First-principles data

According to r²SCAN+rVV10, Rb2BeGeCl6 [R3m] has an in-plane (ab) hole effective mass of 3.2 m0 and a hole effective mass along c of 2.0 m0.
According to r2SCAN meta-GGA, MgSr3Si2O8 [C2/c, monoclinic] has an effective hole mass m_h parallel to [10−1] of 5.1 m0, a hole eff. mass (20° from [101]) of 8.1 m0 and a b-axis hole mass m_h,b of 9.7 m0.